Simulation summary

formula & space group & theory & result \\
\hline
Cd2SiTe4 & I-42m, no. 121 & r2SCAN meta-GGA & volume 34.9 Å³/atom \\
LaO6S2Tl & C2/c, no. 15 & r2SCAN meta-GGA & number of 4f electrons per lanthanum atom in filled states 0.2; centroid of the occupied La 4f PDOS (E_VBM = 0) -3.19 eV; number of 3p electrons per sulfur atom in filled states 2.1; centroid of the occupied S 3p PDOS (E_VBM = 0) -5.63 eV; number of 2p electrons per oxygen atom in filled states 4.8; centroid of the occupied O 2p PDOS (E_VBM = 0) -3.71 eV \\